Sn2ZrGeSi4O16 (#69) by MACE-MPA-0 (machine-learned potential) → unit cell volume 970.1 Å³, number of formula units Z 4
CaLa2SnO6 (R-3) by DFT-r2SCAN → volume of the conventional unit cell (hexagonal axes) 434.4 Å³, number of atoms in the cell 30
orthorhombic distrontium silicide (#62) by DFT-r2SCAN → cell volume V 400.4 Å³, number of atoms in the cell 12
Ga2NP (P-4m2) by MACE-MPA-0 (machine-learned potential) → unit-cell volume 64.38 Å³, number of atoms in the cell 4, volume per atom 16.10 Å³
β-NiZn (Pm-3m) by revTPSS → unit cell volume 22.34 Å³, number of atoms in the cell 2
Sr2Ag3Au2 (#12) by DFT-r2SCAN → unit cell volume 333.2 Å³, number of atoms in the cell 14, volume per atom 23.80 Å³
ZrTiVMn3 (P63mc) by DFT-PBEsol → conventional cell volume 162.2 Å³, number of formula units Z 2, volume per atom 13.52 Å³
RbKMg2Sb2 (#99) by DFT-PBEsol → unit cell volume 194.3 Å³, number of atoms in the cell 6, volume per atom 32.38 Å³
WMoRu6 (#187) by DFT-PBE → volume of the conventional unit cell (8 atoms) 114.2 Å³, volume per atom 14.28 Å³
Ga5P4As (#119) by AM05 → volume of the unit cell 420.5 Å³, number of atoms in the cell 20
Ga4PAs3 (#156) by GFN1-xTB (tight binding) → volume of the unit cell 189.1 Å³, number of atoms in the cell 8
Na2Nb3S6Te (P-62m) by PET-OMAD-S (machine-learned potential) → volume of the unit cell 244.3 Å³, number of formula units Z 1